hafnium tetrabromide (space group P2/c) was studied in r2SCAN+rVV10, where its mh* at 2° from [101] equals 1.2 m₀, its hole effective mass along the b axis equals 1.4 m₀ and its mh* at 3° from [10−1] equals 21 m₀.